With r²SCAN, against HSE06's band edges, we obtain for Cr_{B} in AgBS2 [I-42d] a defect's donor level, below the conduction-band bottom of 2.22 eV, a defect's acceptor level, above the valence-band top of 1.72 eV and a defect's deepest level, from the nearer band edge of 1.29 eV.

Calculations on Pb on Ca's site in CaZnOS [P63mc] with r²SCAN, against HSE06's band edges yield a defect's donor level, below the conduction-band bottom of 3.31 eV, a defect's deepest level, from the nearer band edge of 0.73 eV, a peak of the defect's emission of 2.74 eV and a defect's classical barrier to capture of 3.29 eV.

Calculations on interstitial Zn in Ca2GeO4 [Pnma] with r²SCAN, against HSE06's band edges yield a defect's donor level, below the conduction-band bottom of 1.48 eV and a defect's deepest level, from the nearer band edge of 1.48 eV.

With r²SCAN, against HSE06's band edges, we obtain for Cr_{Sn} in SnCd2SiP4 [I-4] a defect's donor level, below the conduction-band bottom of 1.79 eV, a defect's acceptor level, above the valence-band top of 1.11 eV and a defect's deepest level, from the nearer band edge of 0.84 eV.

With r²SCAN+rVV10, against HSE06's band edges, we obtain for H_{i} in germanium diarsenide [Pbam] a defect's donor level, below the conduction-band bottom of 0.39 eV, a defect's acceptor level, above the valence-band top of 0.87 eV, a defect's deepest level, from the nearer band edge of 0.39 eV and a formation energy of interstitial H⁺ at the valence-band top of 0.99 eV.

With a hydrogen-like model (on r²SCAN+rVV10's band mass), we obtain for Al_{i} in GaCdSbTe [R3m] (remark: a hydrogen-like estimate) a defect's donor level, below the conduction-band bottom of 0.00 eV.

With a hydrogen-like model (on r²SCAN's band mass), we obtain for interstitial Cu in Sc2In4O9 [P-3c1] (remark: a hydrogen-like estimate) a defect's donor level, below the conduction-band bottom of 0.02 eV.

Calculations on Cl_{i} in CdMg2Se3 [Cc] with r²SCAN+rVV10, against HSE06's band edges yield a defect's donor level, below the conduction-band bottom of 1.54 eV, a defect's acceptor level, above the valence-band top of 1.35 eV and a defect's deepest level, from the nearer band edge of 1.35 eV.

With r²SCAN, against HSE06's band edges, we obtain for Mn_{Ti} in perovskite calcium titanate [Pnma] a defect's donor level, below the conduction-band bottom of 3.21 eV, a defect's acceptor level, above the valence-band top of 3.10 eV and a defect's deepest level, from the nearer band edge of 0.82 eV.

With r²SCAN, against HSE06's band edges, we obtain for interstitial Cl in Cu2MgSiS4 [Pmn21] a defect's donor level, below the conduction-band bottom of 2.48 eV, a defect's acceptor level, above the valence-band top of 1.16 eV and a defect's deepest level, from the nearer band edge of 1.16 eV.

Calculations on interstitial Si in In4Sn3O12 [P-1] with a hydrogen-like model (on r²SCAN's band mass) (remark: a hydrogen-like estimate) yield a defect's donor level, below the conduction-band bottom of 0.01 eV and a defect's deepest level, from the nearer band edge of 0.16 eV.

With r²SCAN, against HSE06's band edges, we obtain for O_{i} in Ga5In3O12 [Ia-3d] a defect's donor level, below the conduction-band bottom of 2.28 eV, a defect's acceptor level, above the valence-band top of 3.08 eV and a defect's deepest level, from the nearer band edge of 1.11 eV.

With r²SCAN, against HSE06's band edges, we obtain for interstitial H in half-Heusler TiPtSn [F-43m] a defect's donor level, below the conduction-band bottom of 0.42 eV, a defect's acceptor level, above the valence-band top of 0.89 eV and a defect's deepest level, from the nearer band edge of 0.42 eV.

Calculations on Nb on Mo's site in Sr3MoO6 [R-3] with r²SCAN, against HSE06's band edges yield a defect's donor level, below the conduction-band bottom of 2.80 eV, a defect's acceptor level, above the valence-band top of 1.12 eV and a defect's deepest level, from the nearer band edge of 1.12 eV.

Calculations on F_{i} in chrysoberyl (beryllium aluminate) with r²SCAN, against HSE06's band edges yield a defect's donor level, below the conduction-band bottom of 4.96 eV, a defect's acceptor level, above the valence-band top of 3.36 eV and a defect's deepest level, from the nearer band edge of 3.36 eV.

With a hydrogen-like model (on r²SCAN's band mass), we obtain for H_{i} in In3LiAs2S2 [P-4m2] (remark: a hydrogen-like estimate) a defect's donor level, below the conduction-band bottom of 0.01 eV and a defect's deepest level, from the nearer band edge of 0.01 eV.